Crystal; Space group; System; Method; Result; experiment
Sn₂CoCa; Cmcm, no. 63; -; DFT-r2SCAN; "d ln μ/d ln V of the magnetic moment μ 8.42; bulk modulus under hydrostatic loading 56.1 GPa"; -
Sr2Ag3US6; C2/m; -; DFT-r2SCAN; "hull distance 7 meV/atom; cohesive energy Ec 4.28 eV atom⁻¹; mass density 5.45 g/cm³; SOC-corrected formation energy -1.338 eV atom⁻¹"; -
Zn₅Ag₄; I4/mmm, no. 139; -; DFT-r2SCAN; "resistivity temperature coefficient α at 300 K 0.35 % per K; volume resistivity at 77 K 1.1 uOhm cm; lowest 8 nm nanowire resistivity among the three axes at 300 K 15 uOhm cm; current-weighted MFP at 300 K 16 nm; Drude momentum relaxation time at 300 K 11 fs; carrier thermal conductivity at 300 K according to the Wiedemann–Franz law 130 W m⁻¹ K⁻¹"; -
TlLiCl₄; C2/m, no. 12; -; DFT (LDA); K0 24 GPa; -
BiZrHfP; P6̄m2, no. 187; -; DFT-r2SCAN; "⟨q_Bader⟩(Hf) 1.61 e; ⟨q_Bader⟩(Zr) 1.54 e; ⟨q_Bader⟩(Bi) -1.17 e; ⟨q_Bader⟩(P) -1.97 e"; -
La2MgMnO6; R-3; -; r2SCAN+U; site-averaged Mn spin moment (incl. induced contributions) 3 μ_B; -
ZnS; R3m, no. 160; -; DFT-r2SCAN; "shear modulus of elasticity 35.8 GPa; Young's modulus (Y) 93.1 GPa; Poisson ratio 0.30; mass density 4.13 g/cm³; bulk modulus under hydrostatic loading 78.4 GPa; universal anisotropic index 0.18"; "ZnS (cubic, F-43m): shear modulus 33 GPa (polycrystal, 293 K); ZnS (phase not stated): Young's modulus 74.5 GPa (CVD), density 4100 kg/m³ (Ag-activated scintillator); ZnS (sphalerite, F-43m): Poisson's ratio 0.29 (CVD material), bulk modulus 76.5 GPa"
3C-SiC; F-43m; P on Si's site next to a vacancy of C; DFT-r2SCAN; "pairing energy for P_Si⁺¹ + v_C⁺² ⇌ (P_Si–v_C)⁺³ (isolated defects minus complex) -0.85 eV; pairing energy for P_Si⁺¹ + v_C⁺¹ ⇌ (P_Si–v_C)⁺² (isolated defects minus complex) 0.18 eV; pairing energy for P_Si⁺¹ + v_C⁰ ⇌ (P_Si–v_C)⁺¹ (isolated defects minus complex) 0.92 eV"; -
InAg₆Ca₂; P3̄m1, no. 164; -; DFT-r2SCAN; "unscreened free-carrier plasma energy ħω_p 4.80 eV; minimum unscreened plasma energy over polarizations 4.39 eV; lowest plasmon energy ħω_pl 3.76 eV; photon-energy span of the clear window above the plasmon 0.00 eV; −Re(ε)/Im(ε) at a wavelength of 633 nm 1.5; opaque-surface solar absorptance α_sol 22 %"; -
NaSn(C₂O₄)F·H₂O; P1̄, no. 2; -; r2SCAN+rVV10; "hull distance 109 meV/atom; cohesive energy Ec 4.83 eV atom⁻¹; mass density 3.05 g/cm³; SOC-corrected formation energy -1.504 eV atom⁻¹"; -
IrMoTa₂; Fm3̄m, no. 225; -; DFT-r2SCAN; "shear modulus of elasticity 122 GPa; Young's modulus (Y) 318 GPa"; -
ZnBe2S3; Fdd2; Zn on S's site, site 16b at 0.02 0.08 0.62; r2SCAN with HSE06 band edges; "zero-phonon line (ZPL) for electron capture at q = +2 2.13 eV; E_rel (e⁻ capture at q = +2) 0.69 eV; mean phonon energy ħω for electron capture at q = +2 37 meV; lower limit of the Huang-Rhys parameter for electron capture at q = +2 18.5; classical barrier for nonradiative electron capture in the +2 charge state 0.75 eV; luminescence band maximum for radiative capture of an electron by the defect with charge +2 1.44 eV"; -